Computed values

With r2SCAN meta-GGA, we obtain for Sr2Ga2Al (space group C2/m) a bulk modulus of 39 GPa. Calculations on Ni5Bi3In4 (space group P3m1) with r2SCAN meta-GGA yield a density of 9.327 g/cm³, a mean distance to the nearest neighbour of 2.638 Å, a lattice constant a of 4.206 Å, a lattice constant c of 16.04 Å and a mean distance from the Bi site to its 14 nearest neighbours of 3.542 Å.